Within HSE06 hybrid DFT, Ti3Au [P4/mmm, tetragonal] is found to have a conventional cell volume of 68.11 Å³, a number of atoms in the cell of 4 and a volume per atom of 17.03 Å³.
Within r2SCAN meta-GGA, NdPa4O10 [R-3m, rhombohedral] is found to have a unit cell volume (hexagonal axes) of 615.6 Å³ and a number of formula units Z of 3.
Within GFN1-xTB (tight binding), B4N3Sb [Cm, monoclinic] is found to have a unit cell volume (16 atoms) of 165.6 Å³.
Within GGA-PBEsol, Na2InSbI5Br [P1, triclinic] is found to have a unit-cell volume (Z = 1) of 384.4 Å³ and a volume per atom of 38.44 Å³.
Within DFT-LDA, ZrWC2 [P-6m2, hexagonal] is found to have a unit cell volume of 44.04 Å³ and a number of formula units Z of 1.
TiSiC2 [P6_3mc, hexagonal] was studied in PET-OMAD-S (machine-learned potential), where its unit cell volume equals 93.08 Å³ and its number of atoms in the cell equals 8.
simple cubic tin was studied in MACE-MPA-0 (machine-learned potential), where its cell volume V equals 29.20 Å³, its number of atoms in the cell equals 1 and its volume per atom equals 29.20 Å³.
Within BEEF-vdW, CuAl [P4/mmm, tetragonal] is found to have a unit cell volume of 27.28 Å³ and a number of atoms in the cell of 2.
Ga2Al4AsP5 [P3m1] was studied in HSE06 hybrid DFT, where its unit cell volume equals 250.2 Å³ and its number of formula units Z equals 1.
Within PET-OMAD-S (machine-learned potential), Al5SiS4 [I4/m, tetragonal] is found to have a unit cell volume (Z = 2) of 335.8 Å³.
Within r2SCAN+rVV10, Ti2CuHg2 [I4/mmm, tetragonal] is found to have a unit-cell volume (Z = 2) of 173.7 Å³ and a volume per atom of 17.37 Å³.
Within PET-OMat-S (machine-learned potential), Sc4BiTe3 [Pmm2, orthorhombic] is found to have a volume of the unit cell (Z = 1) of 212.1 Å³.